Co$_{3}$OF$_{5}$ (space group P-1, #2) by r²SCAN+U => μ_0M_s 0.12 T
Nb$_{4}$PdS$_{8}$ (space group P6$_{3}$/mmc, #194) by DFT-r2SCAN => average imaginary part of the interband relative permittivity (800–2500 nm) 15
Li3NpS3 (space group R-3) by DFT-r2SCAN => E$_{hull}$ 34 meV/atom, cohesive energy (E$_{coh}$) 4.28 eV per atom, mass density 4.12 g/cm^3, ΔE$_{f}$ with SOC -1.686 eV per atom
C$_{6}$H$_{18}$Cr$_{2}$N$_{12}$ (space group R-3, #148), under 1 GPa by DFT-r2SCAN => CBM effective mass 3.47 m_0
GaBiSe$_{3}$ (space group Ama2, #40) by r²SCAN + SOC (remark: The undoped crystal's own electrons and holes change the coefficient by 10 μV/K or more up to 10¹⁸ per cm³ at 900 K, and the second set's often at heavier doping and lower temperature too. Those values hang on the gap, and on giving electrons and holes the same relaxation time. r2SCAN usually makes a gap too narrow. HSE06 gives these bands a gap of 1.48 eV) => σ/τ (undoped, 600 K) 3.8e-05 ×10¹⁸ per Ω m s, σ/τ (undoped, 900 K) 0.0038 ×10¹⁸ per Ω m s
RuTe2 (space group Pa-3), Br on Te's site, in the growth that favours it most by r²SCAN with HSE06 band edges => E$_{form}$ at the VBM (q = +1) 0.41 eV
PtPdLa$_{2}$Sb$_{2}$ (space group P3m1, #156) by DFT-HSE06 => calculated band gap with SOC 0.00 eV
InMg$_{2}$AgTe$_{4}$ (space group I-42m, #121), gap: HSE06 by r²SCAN with the gap of HSE06, with independent particles => thickness needed to block 193 nm light to OD 3 47 nm, refractive index n of the film at 193 nm 1.91, 193 nm k value of the film 2.26
Fm-3m Al(111) on P-1 Mg2V2O7(001), fit 2 by r²SCAN+rVV10 (remark: this method failed a lab check: work of separation) => ideal work of separation (W$_{sep}$) 0.844 J/m^2
Cu3MgCo4O12 (space group Im-3) by r²SCAN+U => number of electrons in occupied 3d states per Cu atom 9.1, centre of gravity of the occupied Cu 3d states with respect to the Fermi energy -4.17 eV, number of electrons in occupied 3d states per Co atom 7.1, centre of gravity of the occupied Co 3d states with respect to the Fermi energy -2.85 eV, number of electrons in occupied 2p states per O atom 5.0, centre of gravity of the occupied O 2p states with respect to the Fermi energy -3.58 eV
WFeF$_{6}$ (space group Fm-3m, #225) by LDA+U => magnetization M 0.25 Bohr magnetons per atom
AlSc$_{3}$Mn$_{2}$O$_{8}$ (space group P4$_{3}$32, #212) by r²SCANh => calculated band gap 4.26 eV
CsCl-type RuTi by HISS => DOS within ~0.2 eV of E$_{F}$ 0.141 states/eV per atom, G$_{H}$ 150.7 GPa, modulus of elasticity (Hill average) 377.9 GPa, single-crystal elastic constant C11 527.1 GPa, single-crystal elastic constant C12 119.7 GPa, single-crystal elastic constant C44 123.0 GPa
Cu$_{3}$Ba$_{2}$NaS$_{5}$ (space group C2/m, #12) by r²SCAN-L => enthalpy of formation -1.15 eV per atom
CrCu$_{2}$S$_{4}$ (space group P-42m, #111) by DFT-HSE06 => calculated band gap 1.13 eV
PbCuCe (space group P6$_{3}$/mmc, #194) by SevenNet-0 (machine-learned potential) => atomic volume 24.4 Å3/atom